Compound; Symmetry; Functional; Result
Ba2Au4ZnGe3; P-4m2, #115; r²SCAN; "E above hull 13 meV per atom; atomization energy per atom 3.63 eV atom⁻¹; total DOS at the Fermi energy 0.39 per eV per atom; band-structure Sommerfeld coefficient γ_band 9.2 mJ/(mol K²); crystal density 9.88 g/cm³; spin-orbit-corrected formation energy per atom -0.559 eV atom⁻¹"
Ag2CuSbO4; P1, #1; self-consistent phonons (a learned potential corrected by r²SCAN, on DFT's structure as the potential relaxed it when warm); "dynamical stabilization temperature (SCPH, r2SCAN-corrected potential) 0.0 K; degree of anharmonicity σ at 300 K from SCPH with a machine-learned potential corrected to r2SCAN, neglecting zero-point vibrations 0.32; SCPH static frequency of the lowest cell-doubling phonon at 300 K with an r2SCAN-corrected MLIP 24 cm⁻¹; static SCPH frequency of the lowest zone-center optical mode at 300 K using an r2SCAN-corrected MLIP 51 cm⁻¹; static ω_min in the supercell (SCPH, r2SCAN-corrected ML potential, T = 300 K) 24 cm⁻¹; S_vib (300 K, SCPH, r2SCAN-corrected MLIP) 254.4 J/(mol K)"
Fe2Bi3; R-3c, #167; r²SCAN; "E above hull 324 meV per atom; atomization energy per atom 2.91 eV atom⁻¹; total DOS at the Fermi energy 0.55 per eV per atom; band-structure Sommerfeld coefficient γ_band 6.45 mJ/(mol K²); crystal density 10.25 g/cm³; spin-orbit-corrected formation energy per atom 0.362 eV atom⁻¹"
TiWS2Te2; P3m1, #156; PBEsol+DMFT; Sommerfeld coefficient 5.100 mJ/(mol K²)